Simulation summary

* Ti2Ba2KH3O4 (space group I4/mmm, tetragonal): r²SCAN magnetization M 0.00 μB/atom
* ZrFe2Cu (space group R3m): r²SCAN magnetization M 0.98 μB/atom
* InFeMg3N4 (space group Pbcn, orthorhombic): r²SCAN magnetization M 0.00 μB/atom
* La6Ru2Rh (space group C2/m): r²SCAN magnetization M 0.05 μB/atom
* Sn2Rh2FeTi2 (space group P-4m2, tetragonal): r²SCAN magnetization M 0.00 μB/atom
* CoZr2 (space group I4/mcm, tetragonal): revPBE magnetization M 0.00 μB/atom
* Co2Al5 (space group R-3m), (11-20) surface, 4.1 Å film: PBEsol magnetization M 0.25 μB/atom
* SnCo2Ti2 (space group R-3m, rhombohedral): r²SCAN magnetization M 0.23 μB/atom
* BiAuEu (space group P63/mmc, hexagonal), lattice parameters set to EuCuBi values: PBEsol magnetization M 2.33 μB/atom
* SnPt9Mn2 (space group P4/mmm, tetragonal): r²SCAN magnetization M 0.79 μB/atom
* Zr2NiZn3, (10-10) film, about 9 Å thick (on the ordered crystal's own axes): HSE06 magnetization M 0.32 μB/atom
* InNi3 (space group Pm-3m, cubic): r²SCAN magnetization M 0.22 μB/atom
* CoO2 (space group Pbcn): r2SCAN+U magnetization M 0.33 μB/atom
* IrNd2 (space group Pnnm, orthorhombic): r²SCAN (remark: 4f moments left out) magnetization M 0.00 μB/atom
* Tl7Te5 (space group C2/m, monoclinic): r²SCAN magnetization M 0.00 μB/atom
* USrKCl6 (space group P-31c, trigonal): r2SCAN+U magnetization M 0.33 μB/atom